Q: What does HSE06 give for SrBa2TeO6 (R-3, rhombohedral)?
A: The calculated band gap is 5.28 eV.

Q: What does HISS give for ordered MoS0.5SeTe0.5 (Pm, monoclinic) (+2% biaxial strain in the (001) plane, other dimensions held)?
A: The calculated band gap is 1.21 eV.

Task: estimate the TPSS result for Ru3Nb (Pmm2, orthorhombic).
Answer: calculated band gap 0.00 eV
When Ru3Nb (phase not stated) is measured, the band gap is 0 eV (a metal, no gap).

Q: What does GW (G₀W₀@r2SCAN) give for GaInMgSe4 (I-4, tetragonal)?
A: The calculated band gap is 3.18 eV.

Task: estimate the HSE06 result for InAgBa2P2F2 (P-4m2, tetragonal).
Answer: calculated band gap 1.02 eV

Task: estimate the HSE06 result for CuBC4N4 (P-43m) (-1% biaxial strain in the (110) plane).
Answer: calculated band gap 4.80 eV

Q: What does r²SCAN give for Mg2Hg3Se3Te2 (R3m) (+3% biaxial strain in the (0001) plane, other dimensions held)?
A: The calculated band gap is 0.00 eV.

Q: What does r2SCAN+rVV10 give for Zr3CsF13 (R-3m, rhombohedral)?
A: The calculated band gap is 6.45 eV.

Task: estimate the r²SCAN result for BiAl5Ca5 (P-6m2, hexagonal).
Answer: calculated band gap 0.00 eV

Task: estimate the GGA-PBEsol result for Ni8AuPtV2 (P-4m2, tetragonal).
Answer: calculated band gap 0.00 eV

Q: What does r²SCAN give for CaPt7Bi2P2 (I4/mmm)?
A: The calculated band gap is 0.00 eV.

Q: What does r²SCAN give for MnCuO2 (P-1, triclinic) (+1% biaxial strain in the (001) plane)?
A: The calculated band gap is 0.87 eV.

Q: What does HSE06 give for a random alloy of NixMn1−xTiO3 (x = 0.75) (R-3, rhombohedral)?
A: The calculated band gap is 3.21 eV.

Q: What does HSE06 give for KBaNpS4 (I4mm)?
A: The calculated band gap is 1.51 eV.

Task: estimate the HSE06 result for Mg3MoN4 (C2/m).
Answer: calculated band gap 2.71 eV

Task: estimate the r²SCAN result for Np2PH2Te (P-3m1, trigonal).
Answer: calculated band gap 0.08 eV

Task: estimate the GGA-PBEsol result for AlMnNb (P63/mmc, hexagonal) (spins alternating (11-20) planes).
Answer: calculated band gap 0.00 eV

Q: What does HSE06 give for SnCdO3 (R-3c, rhombohedral)?
A: The calculated band gap is 2.52 eV.
As measured, SnCdO3 (perovskite) has a band gap of 3.0 eV.

Q: What does r2SCAN+rVV10 give for PtBa6N (P-31m, trigonal)?
A: The calculated band gap is 0.00 eV.

Q: What does PBEsol+DMFT give for Mo3TiSSe7 (Pm, monoclinic)?
A: The calculated band gap is 0.00 eV.

Task: estimate the r2SCAN+rVV10 result for CH6N6O (P21/c, monoclinic).
Answer: calculated band gap 4.26 eV

Task: estimate the HSE06 result for C13H11Cl2N2Sb (P21/m, monoclinic).
Answer: calculated band gap 2.90 eV

Task: estimate the r2SCAN+SOC result for Al2ZrZn3Ir6 (Immm, orthorhombic) (-0.75% biaxial strain in the (100) plane).
Answer: calculated band gap 0.00 eV

Q: What does HSE06 give for Pt4AuIn (P21/m)?
A: The calculated band gap is 0.00 eV.

Task: estimate the HSEsol result for YS2 (Immm).
Answer: calculated band gap 2.05 eV

Task: estimate the r2SCAN+rVV10 result for PbNaCs2Br5 (Cmc21, orthorhombic).
Answer: calculated band gap 3.34 eV

Q: What does HSE06 give for GaIn2Sc6S3 (C2/m, monoclinic)?
A: The calculated band gap is 0.00 eV.

Task: estimate the HSE06 result for Ba(BF4)F (Pmn21).
Answer: calculated band gap 10.01 eV

Task: estimate the HISS result for Ti3WCu2 (P4/mmm).
Answer: calculated band gap 0.00 eV

Q: What does r²SCAN give for ZnCu2Ba (R-3m, rhombohedral)?
A: The calculated band gap is 0.00 eV.

Task: estimate the r²SCAN result for K2NaPaO4 (P2/m).
Answer: calculated band gap 3.43 eV

Q: What does HSE06 give for InKCl3 (R3, rhombohedral) (-1% biaxial strain in the (0001) plane)?
A: The calculated band gap is 3.00 eV.